Compound	Space group	Case	Functional	Remark	Result
vanadium molybdenum silicide V2MoSi6	C222	-	r2SCAN	-	volume 13 A^3/atom
olivine-type Mg2S4Si	-	native S interstitial	r2SCAN with HSE06 band edges	-	ε(+2/+1) − E_v 0.57 eV; E_c − ε(+2/+1) 3.45 eV; ε(+1/0) − E_v 0.72 eV; E_c − ε(+1/0) 3.30 eV; ε(0/-2) − E_v 3.15 eV; E_c − ε(0/-2) 0.87 eV
4H-SiC with an a-Ge2Sc2O7 overlayer	-	-	dielectric-dependent PBE0	a learned potential made the glass	calculated insulator bandgap E_g 5.991 eV
YPtPdIn intermetallic	F-43m	-	LDA	-	volume 18 A^3/atom
barium copper thorium telluride Ba2Cu2ThTe5	C2/m	(10-1) surface plane	r2SCAN+rVV10	-	specific surface energy 0.4 J/m^2
C3N6Sc2	R-3c	N-site O, assuming phase equilibrium with the bulk decomposition products	r2SCAN with HSE06 band edges	-	defect formation energy ΔH_D,q (q = +1, E_F = E_V) -0.41 eV; defect formation energy ΔH_D,q (q = 0, E_F = E_V) 3.03 eV; defect formation energy ΔH_D,q (q = -1, E_F = E_V) 5.88 eV
MnSb2Se4	C2/m	-	r2SCAN+rVV10	-	dE_g/dP -66.3 meV/GPa; calculated volumetric deformation potential of the energy gap 1.67 eV; calculated a_V (lowest direct gap) 0.35 eV; volume scaling exponent of the magnetic moment 0.04; hydrostatic bulk modulus 25.2 GPa
indium tantalum oxide InTaO4	C2/m	holes	HSE06 + spin-orbit coupling	-	Seebeck coefficient S at room temperature and doping concentration 1e+18 cm⁻³ 700 μV/K; Seebeck coefficient S at room temperature and doping concentration 1e+19 cm⁻³ 502 μV/K; Seebeck coefficient S at room temperature and doping concentration 1e+20 cm⁻³ 304 μV/K; Seebeck coefficient S at room temperature and doping concentration 1e+21 cm⁻³ 116 μV/K
potassium aluminum oxide KAl9O14	P2_1/c	-	r2SCAN	-	m_h* (∥ b) 3.4 m₀; hole effective mass at 2° from the c axis 4.5 m₀
barium gallium hydride BaGaH5	P2_1	-	r2SCAN	-	powder SHG coefficient 0.96 pm/V; maximum SHG coefficient d for parallel pump and harmonic polarizations 1.64 pm/V; Miller's delta 0.049 pm/V
magnesium cobalt hafnium oxide Mg30CoHfO32	P4/mmm	-	r2SCAN+U	-	absolute value of the spin moment μ_S at the Co site (SOC included) 1.84 μB; absolute value of the spin moment μ_S at the Hf site (SOC included) 0.31 μB; net μ_spin (SOC) 2.99 μB per formula unit
TaAl2 intermetallic	Cmmm	-	AM05	-	calculated VBM–CBM gap 0.0 eV